Formula & Symmetry & Functional & Vibrational entropy (50 K) [J/(mol K)] & Vibrational entropy (100 K) [J/(mol K)] & Vibrational entropy (200 K) [J/(mol K)] & Vibrational entropy (298 K) [J/(mol K)] & Vibrational entropy (600 K) [J/(mol K)] & Vibrational entropy (1000 K) [J/(mol K)] \\
\hline
orthorhombic Li3 P7 & P212121, orthorhombic & DFT (r2SCAN) & 23 & 67 & 162 & 240 & 399 & 523 \\